Computed values

Compound, Symmetry, Theory, Remark, Result
MgPtSc₂O₆, "R-3, #148", r²SCAN, -, conventional cell volume (hexagonal axes) 341.7 Å³; number of atoms in the cell 30; volume per atom 11.39 Å³
Pb₂HfTiO₆, "I4/m, #87", LDA+U, -, unit cell volume 252.8 Å³; number of formula units Z 2; volume per atom 12.64 Å³
VSbO₄Se, "P2₁2₁2, #18", r2SCAN+U+rVV10, -, unit cell volume (28 atoms) 407.7 Å³
MnPdP, "P4/nmm, #129", GGA-PBEsol, -, unit cell volume (Z = 2) 79.32 Å³; volume per atom 13.22 Å³
elpasolite K₂NaCrF₆, -, r2SCAN+U, -, unit cell volume (Z = 4) 559.2 Å³
Lu₂Ni₂O₇, "Fd-3m, #227", r²SCAN, -, unit cell volume (88 atoms) 909.9 Å³; volume per atom 10.34 Å³
Ni₄CuSe₈, "F-43m, #216", GGA-PBEsol, -, unit cell volume (52 atoms) 963.5 Å³; volume per atom 18.53 Å³
Mn₂RhIn, "F-43m, #216", GGA-PBEsol, not the ground state, volume of the unit cell 240.6 Å³; number of atoms in the cell 16
Ni(ClO₄)₂ (nickel perchlorate), "R-3, #148", r2SCAN+rVV10, -, volume of the unit cell (hexagonal axes) 405.9 Å³; number of formula units Z 3
LuScO₃ (lutetium scandate), "P3m1, #156", LAK, -, unit-cell volume (5 atoms) 61.40 Å³
rock-salt lanthanum antimonide, -, HSEsol, -, cell volume 271.2 Å³; number of atoms in the cell 8
Li₃NbS₃Te, "R3m, #160", TM, doubtful: the cell isn't fully relaxed, conventional cell volume (hexagonal axes) 663.6 Å³; number of atoms in the cell 24; volume per atom 27.65 Å³
Ga3Al5, Cmmm, r²SCAN, -, volume of the conventional unit cell (16 atoms) 261.6 Å³
L12-ordered AgCu₃, -, optB86b-vdW, -, unit cell volume (4 atoms) 52.42 Å³
Ni₂HfSi, "P6₃/mmc, #194", r²SCAN, -, conventional cell volume (8 atoms) 107.8 Å³; volume per atom 13.47 Å³
BaRh₂Zn₂B, "P4/mmm, #123", r²SCAN, -, conventional cell volume 107.0 Å³; number of atoms in the cell 6
Ge₇Sn, "P3m1, #156", DFT-LDA, -, unit cell volume 191.8 Å³; number of atoms in the cell 8
K2Cu3MgF12, R-3m, r²SCAN, -, cell volume V (hexagonal axes) 771.1 Å³; number of atoms in the cell 54
NaOCN (sodium cyanate), "R3m, #160", r²SCAN, -, "cell volume (hexagonal axes, Z = 3) 171.6 Å³"
D019 Mg₃Y, -, vdW-DF-cx, -, volume of the unit cell (8 atoms) 197.6 Å³
C₁₀H₁₁Cl₂NO₂, "Pc, #7", r2SCAN+rVV10, -, unit-cell volume 517.4 Å³; number of formula units Z 2
Mn₃CoSi₄, "R3, #146", OFR2, -, unit cell volume (hexagonal axes) 264.7 Å³; number of formula units Z 3
GaInAsSb, C2/m, GGA-PBEsol, -, unit cell volume 179.6 Å³; number of formula units Z 2
PbTi3O7, P21/m, r²SCAN, -, unit cell volume 267.7 Å³; number of atoms in the cell 22
Al₂Se₃ (aluminum selenide), "Imm2, #44", PET-OMAD-S (machine-learned potential), -, volume of the unit cell (Z = 2) 245.2 Å³; volume per atom 24.52 Å³
YbPdAs, "P6₃/mmc, #194", GGA-PBE, -, unit-cell volume 124.9 Å³; number of atoms in the cell 6
K2Ca2(CO3)3, R3, r2SCAN+rVV10, -, unit-cell volume (hexagonal axes) 1236 Å³; number of atoms in the cell 96
Mg₄HgSe₅, "I-4m2, #119", r2SCAN+rVV10, -, volume of the unit cell 531.2 Å³; number of formula units Z 2
BaClI, "F-43m, #216", GGA-PBE, -, volume of the conventional unit cell 502.1 Å³; number of formula units Z 4
NbIr₂, "Cmcm, #63", r²SCAN, -, cell volume (12 atoms) 183.1 Å³
ZnSnO₃ (zinc metastannate), "Cm, #8", SevenNet-l3i5 (machine-learned potential), -, volume of the conventional unit cell 264.4 Å³; number of formula units Z 4
P₂O₂Cl₂F₂, "P2₁/m, #11", r2SCAN+rVV10, -, cell volume V 301.9 Å³; number of atoms in the cell 16